{"formula": "monoclinic Au₂BiLuBa₂Te₆", "sg": "No. 12", "xc": "PET-OMat-S (machine-learned potential)", "unit-cell volume (Z = 2) [Å³]": 789.2}
{"formula": "La2Sc3P4As", "sg": "Imm2", "xc": "hybrid DFT (HSE06)", "unit-cell volume (Z = 2) [Å³]": 454.7}